Simulation summary

With r²SCAN+rVV10, we obtain for Y6Bi5Te in C2/m a shortest Y–Bi distance of 3.11 Å and a shortest Y–Te distance of 3.16 Å. With r²SCAN+rVV10, we obtain for CsCrP2Se3S4 in C2 a shortest P–S distance of 2.02 Å, a shortest P–Se distance of 2.19 Å, a shortest Cr–S distance of 2.43 Å and a shortest Cs–S distance of 3.60 Å. With r²SCAN, we obtain for SrPdF5 in C2/c a shortest Pd–F distance of 1.93 Å and a shortest Sr–F distance of 2.37 Å. With r²SCAN, we obtain for Nb13W3 in Amm2 a first-neighbor distance r(W–W) of 2.77 Å and a shortest Nb–W distance of 2.80 Å. With r²SCAN, we obtain for Sm2SeO6 in P21/c a shortest Se–O distance of 1.78 Å and a shortest Sm–O distance of 2.35 Å. With r²SCAN+U+rVV10, we obtain for RbWCl6 in C2/c a shortest W–Cl distance of 2.33 Å and a shortest Rb–Cl distance of 3.44 Å. Calculations on RhSb in Pnma with r²SCAN yield a shortest Rh–Sb distance of 2.60 Å. Calculations on Hf4Ru3Ir in I4/mmm with r²SCAN yield a shortest Hf–Ru distance of 2.80 Å and a shortest Hf–Ir distance of 2.81 Å.